V(110)/Ta2O5(111) by r²SCAN+rVV10 (remark: this method failed a lab check: a work of adhesion's change between two substrates) -> work of separation 2.80 J/m², work of adhesion (at most twice the metal's surface energy) 2.80 J/m², contact angle 92 degrees
(010) Zn2CdTe3 surface (Cc, #9), CdZnTe termination above Te, from the bulk band edges by HSE -> surface ionization energy 5.66 eV
Hg2Zn2MgS3Se2 (C2, #5) by PET-OMat-S (machine-learned potential) -> formation energy -0.61 eV per atom
hcp Al (P63/mmc), +1.6% uniaxial strain along [0001], other dimensions held by HSE -> lowest optical phonon at the zone centre (negative if imaginary) 133.1 cm⁻¹
K5Fr2O2Cl3 (I4/mmm, #139) by r²SCAN+rVV10 -> field gradient Vzz (Fr) -22.7 ×10²¹ V/m², field gradient's asymmetry (Fr) 0.00, field gradient Vzz (O) 0.33 ×10²¹ V/m², field gradient's asymmetry (O) 0.00, quadrupole coupling size (O) 0.204 MHz, highest NQR line (O) 0.061 MHz
Ag4MgLa3 (P4/mmm, #123) by r²SCAN -> states at the Fermi level per eV per atom of its element (La 5d) 1.35, states at the Fermi level per eV per atom of its element (La 4f) 0.14, states at the Fermi level per eV per atom of its element (Ag 4d) 0.070
YGeS3 (P2_1/c, #14) by r²SCAN -> electron mass (at 5° from [10−1]) 0.90 m_e, electron mass (along b) 3.0 m_e, electron mass (at 26° from the normal to the bc plane) 5.0 m_e
Al2PSb (Pmc2_1, #26), -1% biaxial strain in the (001) plane by r²SCAN (remark: without LO-TO splitting) -> highest zone-center phonon 428 cm⁻¹